Within HSE03, ZnPd$_{2}$Cu (Fm-3m) (+1.6% biaxial strain in the (110) plane) is found to have a density of states within about 0.2 eV of the Fermi energy of 0.132 states/eV per atom, an energy difference ΔE with respect to the unstrained lattice of 5.383 meV per atom and an avg. in-plane stress (+ = tension) of 3.794 GPa.
ScMg$_{8}$ (I4/mmm) was studied in r²SCAN, where its color coordinate L* equals 91, its CIE 1976 a* coordinate equals 0.00, its yellowness (b*) equals 0.00 and its CIELAB chroma equals 0.00.
HfNbSi (I4/mmm) was studied in r²SCAN, where its EFG V$_{zz}$ (Hf) equals -15.8 ×10²¹ V/m², its electric field gradient asymmetry η at the hafnium nucleus equals 0.00, its absolute value of the nuclear quadrupole coupling constant of hafnium equals 1285 MHz, its highest NQR transition frequency for Hf equals 275 MHz, its EFG V$_{zz}$ (Nb) equals -2.60 ×10²¹ V/m² and its electric field gradient asymmetry η at the niobium nucleus equals 0.77.
V$_{4}$Mo$_{2}$Al$_{3}$C$_{3}$ (C2/c) was studied in r²SCAN, where its vanadium 3d density of states at the Fermi energy per eV per vanadium atom equals 0.88, its molybdenum 4d density of states at the Fermi energy per eV per molybdenum atom equals 0.72, its aluminum 3p density of states at the Fermi energy per eV per aluminum atom equals 0.089 and its carbon 2p density of states at the Fermi energy per eV per carbon atom equals 0.048.
Within r²SCAN, Sr3LaGe4O12 (Im-3m) is found to have a net magnetic moment μ of 0.00 Bohr magnetons per atom.
Within HSE06+BSE, ordered K$_{1.5}$Na$_{0.5}$Mo$_{0.5}$W$_{0.5}$O$_{4}$ (P3m1) (-0.5% uniaxial strain along [11-20]) is found to have a binding energy of the first direct exciton of 3.214 eV, a first bright exciton energy E$_{X}$ of 4.160 eV and a real part of the complex refractive index at 589 nm with excitonic effects of 1.732.
Rb$_{3}$ScU$_{2}$S$_{6}$ (C2/m) was studied in r²SCAN+rVV10, where its magnitude of m$_{s}$(U) with SOC equals 2.37 Bohr magnetons and its net spin moment with SOC equals 5.77 μB per formula unit.
V$_{2}$Ni$_{3}$Pd$_{4}$ (C2/m) was studied in r²SCAN, where its vanadium 3d density of states at the Fermi energy per eV per vanadium atom equals 1.24, its nickel 3d density of states at the Fermi energy per eV per nickel atom equals 0.95 and its palladium 4d density of states at the Fermi energy per eV per palladium atom equals 0.30.